{"formula": "cesium lithium mercury sulfide (CsLiHgS2)", "sg": "Cmme", "xc": "r2SCAN+rVV10", "energy above the convex hull [meV atom⁻¹]": 0.0, "cohesion energy [eV per atom]": 2.93, "ρ_calc [g/cm³]": 4.99, "formation energy per atom including spin-orbit coupling [eV per atom]": -1.081}